Y6C3Se2S (space group C2/m), at 3 GPa; HSE06 hybrid DFT; lowest optical phonon at the zone centre (negative if imaginary): 129.1 cm⁻¹
orthorhombic Ga1 Ir2 Y2 (space group Immm, No. 71); HISS; lowest optical phonon at the zone centre (negative if imaginary): 88.77 cm⁻¹
Cd2Hg4STe5 (space group P3m1), +1.5% uniaxial strain along [1-100]; SOGGA; lowest optical phonon at the zone centre (negative if imaginary): 15.14 cm⁻¹
monoclinic Cd1 Hg1 Se4 Zn2 (space group Cm, No. 8), -1% uniaxial deformation along [100]; GGA-PBEsol; lowest optical phonon at the zone centre (negative if imaginary): 23.80 cm⁻¹
tetragonal Al2 Au1 Cu1 Se4 (space group I-4, No. 82); r2SCAN meta-GGA; lowest optical phonon at the zone centre (negative if imaginary): 16.90 cm⁻¹
monoclinic Ge6 Si3 Sn1 (space group Cm, No. 8), sheared by +1.12% between the [010] and [100] axes; GFN1-xTB (tight binding); lowest optical phonon at the zone centre (negative if imaginary): 38.29 cm⁻¹
m-ZrO2; r2SCAN meta-GGA; lowest optical phonon at the zone centre (negative if imaginary): 101.9 cm⁻¹; mean lattice thermal conductivity at 300 K: 10.41 W/(m K); mean lattice thermal conductivity at 300 K with a single isotope of each element: 10.52 W/(m K) [measured: thermal conductivity 7.1 W/(m K) (monoclinic, ceramic, 298 K, undoped)]
rhombohedral Al3 In1 N8 Sc4 (space group R3m, No. 160); r2SCAN meta-GGA; lowest optical phonon at the zone centre (negative if imaginary): 76.22 cm⁻¹; mean lattice thermal conductivity at 300 K: 9.278 W/(m K); lattice thermal conductivity across the c axis at 300 K: 9.953 W/(m K); mean lattice thermal conductivity at 300 K with a single isotope of each element: 9.281 W/(m K)
ZnPt2In (space group Pmm2), +1% biaxial strain in the (010) plane, other dimensions held; HSE06 hybrid DFT; lowest optical phonon at the zone centre (negative if imaginary): 39.16 cm⁻¹
rhombohedral Al1 Ga3 P2 Sb2 (space group R3m, No. 160), +2.4% uniaxial deformation along [11-20]; vdW-DF2; lowest optical phonon at the zone centre (negative if imaginary): 41.11 cm⁻¹
Sn2TaNbO7 (space group Cm), +3% uniaxial strain along [001]; r2SCAN meta-GGA; lowest optical phonon at the zone centre (negative if imaginary): 61.21 cm⁻¹; mean electronic relative permittivity: 5.581; long-wavelength refractive index (mean over directions): 2.362
V4NiPd (space group Cmmm), -1.5% biaxial strain in the (001) plane; SevenNet-l3i5 (machine-learned potential); lowest optical phonon at the zone centre (negative if imaginary): 62.95 cm⁻¹
trigonal Ga2 In2 S3 Te1 (space group P3m1, No. 156); rVV10; lowest optical phonon at the zone centre (negative if imaginary): 19.39 cm⁻¹
tetragonal Au1 Li1 O4 Sr2 (space group P4/mmm, No. 123); r2SCAN+D4; lowest optical phonon at the zone centre (negative if imaginary): 105.2 cm⁻¹; mean electronic relative permittivity: 4.065; long-wavelength refractive index (mean over directions): 2.016
MoPdNi2Ge2 (space group P4mm); SevenNet-0 (machine-learned potential); lowest optical phonon at the zone centre (negative if imaginary): 54.60 cm⁻¹
Ba2V2Se2OF2 (space group I4/mmm); r2SCAN meta-GGA (remark: not the ground state); lowest optical phonon at the zone centre (negative if imaginary): 71.33 cm⁻¹
3R-CuGaO2, -0.5% isotropic strain within the (10-10) plane; r2SCAN meta-GGA; lowest optical phonon at the zone centre (negative if imaginary): 132.7 cm⁻¹
WP2 (space group Cmc21), +1% biaxial strain in the (001) plane; GGA-PBEsol; lowest optical phonon at the zone centre (negative if imaginary): 160.1 cm⁻¹
GdSF (space group P4/nmm); vdW-DF2; lowest optical phonon at the zone centre (negative if imaginary): 77.92 cm⁻¹
rhombohedral Al3 As2 In1 Sb2 (space group R3m, No. 160); AM05; lowest optical phonon at the zone centre (negative if imaginary): 38.26 cm⁻¹
V2C (space group R-3m), on the lattice of Mo2C; HSE06 hybrid DFT; lowest optical phonon at the zone centre (negative if imaginary): 197.2 cm⁻¹
rhombohedral Cu1 K5 P2 (space group R-3m, No. 166); GGA-PBEsol; lowest optical phonon at the zone centre (negative if imaginary): 55.26 cm⁻¹
monoclinic Fe5 Rh1 (space group C2/m, No. 12); MACE-MPA-0 (machine-learned potential); lowest optical phonon at the zone centre (negative if imaginary): 138.9 cm⁻¹
In4GaP4Sb (space group Imm2); r2SCAN meta-GGA; lowest optical phonon at the zone centre (negative if imaginary): 37.97 cm⁻¹